Simulation summary

1. ZnRuS4 (space group P21/c): r2SCAN with the gap of HSE06, with independent particles 633 nm k value of the film 0.02, film refractive index at 633 nm 3.44